{"formula": "Cu2SiTe2S", "sg": "Imm2", "xc": "r2SCAN+rVV10", "unit cell volume [Å³]": 270.0, "number of formula units Z": 2}
{"formula": "SnHgCu2Se4", "sg": "Amm2", "xc": "r2SCAN meta-GGA", "unit cell volume [Å³]": 398.4, "number of atoms in the cell": 16, "volume per atom [Å³]": 24.90}
{"formula": "CsNiO2", "sg": "C2/m", "xc": "r2SCAN meta-GGA", "unit cell volume (Z = 4) [Å³]": 349.1, "volume per atom [Å³]": 21.82}
{"formula": "MoWTa2C4", "sg": "P3m1", "xc": "DFT (PBEsol)", "unit cell volume [Å³]": 85.90, "number of atoms in the cell": 8}
{"formula": "anatase HfO2", "xc": "DFT (PBEsol)", "unit cell volume [Å³]": 163.1, "number of atoms in the cell": 12}
{"formula": "PbSnZn4Ge2As8", "sg": "C2", "xc": "r2SCAN meta-GGA", "unit cell volume [Å³]": 775.6, "number of formula units Z": 2}
{"formula": "chiolite Al3Na5F14", "xc": "AM05", "unit cell volume [Å³]": 531.1, "number of formula units Z": 2}
{"formula": "BiAgTe2", "sg": "R-3m", "xc": "r2SCAN meta-GGA", "unit cell volume (hexagonal axes, 12 atoms) [Å³]": 356.5}
{"formula": "ZrI2", "sg": "P-3m1", "xc": "rev-vdW-DF2", "unit cell volume [Å³]": 92.16, "number of formula units Z": 1}
{"formula": "YScAl4N6", "sg": "Cm", "xc": "r2SCAN meta-GGA", "unit cell volume (24 atoms) [Å³]": 241.6}
{"formula": "AlB2As3", "sg": "P-6m2", "xc": "DFT-LDA", "unit cell volume [Å³]": 206.5, "number of atoms in the cell": 12}
{"formula": "Zn2Mg2Ba", "sg": "C2/m", "xc": "r2SCAN meta-GGA", "unit cell volume (Z = 2) [Å³]": 272.9}
{"formula": "BaSr3PBr5", "sg": "Imm2", "xc": "HSE06 hybrid DFT", "unit cell volume [Å³]": 713.8, "number of atoms in the cell": 20, "volume per atom [Å³]": 35.69}
{"formula": "TiHfAg2O5", "sg": "P1", "xc": "r2SCAN meta-GGA", "unit cell volume [Å³]": 981.4, "number of atoms in the cell": 72, "volume per atom [Å³]": 13.63}
{"formula": "MnP-type CrP", "sg": "Pnma", "xc": "PET-OMat-S (machine-learned potential)", "unit cell volume (Z = 4) [Å³]": 97.44}
{"formula": "In", "sg": "Cmcm", "xc": "DFT (PBEsol)", "unit cell volume [Å³]": 103.1, "number of atoms in the cell": 4}
{"formula": "CN", "sg": "P63mc", "xc": "PET-OMAD-S (machine-learned potential)", "unit cell volume (Z = 2) [Å³]": 22.17}
{"formula": "SnMn2CdO6", "sg": "R3", "xc": "DFT (PBEsol)", "unit cell volume (hexagonal axes) [Å³]": 336.1, "number of atoms in the cell": 30, "volume per atom [Å³]": 11.20}
{"formula": "Sc2Cu2Sn", "sg": "Cmmm", "xc": "r2SCAN meta-GGA", "unit cell volume [Å³]": 181.6, "number of formula units Z": 2}
{"formula": "LuNaS2", "sg": "R-3m", "xc": "r2SCAN+rVV10", "unit cell volume (hexagonal axes) [Å³]": 255.1, "number of formula units Z": 3}
{"formula": "Si2GeSn", "sg": "Cm", "xc": "MACE-MPA-0 (machine-learned potential)", "unit cell volume [Å³]": 581.4, "number of formula units Z": 6, "volume per atom [Å³]": 24.23}
{"formula": "In2Cu2Te3S", "sg": "C2", "xc": "r2SCAN meta-GGA", "unit cell volume (16 atoms) [Å³]": 444.7}
{"formula": "Zn2CdMgO4", "sg": "P3m1", "xc": "DFT (PBEsol)", "unit cell volume [Å³]": 103.1, "number of formula units Z": 1}
{"formula": "Ni7Zr2", "sg": "C2/m", "xc": "EAM (force field)", "unit cell volume (Z = 2) [Å³]": 223.9}
{"formula": "CoLa3O6", "sg": "Cmc21", "xc": "r2SCAN+U", "unit cell volume (40 atoms) [Å³]": 632.8}
{"formula": "SnGe2O6", "sg": "P42/mnm", "xc": "r2SCAN meta-GGA", "unit cell volume (Z = 2) [Å³]": 184.3, "volume per atom [Å³]": 10.24}
{"formula": "CoBaO2", "sg": "P21/c", "xc": "r2SCAN+U", "unit cell volume (Z = 4) [Å³]": 266.9}
{"formula": "CsFr2Te2", "sg": "R-3m", "xc": "r2SCAN+rVV10", "unit cell volume (hexagonal axes, 30 atoms) [Å³]": 1552, "volume per atom [Å³]": 51.75}
{"formula": "Al2NiPt", "sg": "Fm-3m", "xc": "DFT (PBEsol)", "unit cell volume [Å³]": 209.7, "number of atoms in the cell": 16}
{"formula": "RhRbSe2", "sg": "R3m", "xc": "PET-MAD-S 1.6+D3(BJ) (machine-learned potential)", "unit cell volume (hexagonal axes, 12 atoms) [Å³]": 283.4}
{"formula": "Al6Pd5", "sg": "C2/m", "xc": "r2SCAN meta-GGA", "unit cell volume [Å³]": 328.8, "number of atoms in the cell": 22, "volume per atom [Å³]": 14.95}
{"formula": "Zn3Na2Te4", "sg": "P-43m", "xc": "DFT-LDA", "unit cell volume [Å³]": 255.6, "number of atoms in the cell": 9}